TaRuCoAl in P4mm
functional: PBEsol
unit cell volume (Z = 1): 54.55 Å³